DFT results

monoclinic Y$_2$IrSn (P2$_1$/m); r2SCAN; cell volume (8 atoms) 199.8 Å³
trigonal Mg$_3$Hg$_3$Se$_5$Te (P3m1); PBEsol0+SOC; cell volume (12 atoms) 333.9 Å³; volume per atom 27.82 Å³
monoclinic NaLaNiWO$_6$ (P2$_1$); r2SCAN; cell volume 236.8 Å³; number of formula units Z 2
orthorhombic ordered Mg$_{0.75}$Zn$_{0.25}$O (Imm2); PBE; cell volume 183.3 Å³; number of atoms in the cell 16; volume per atom 11.46 Å³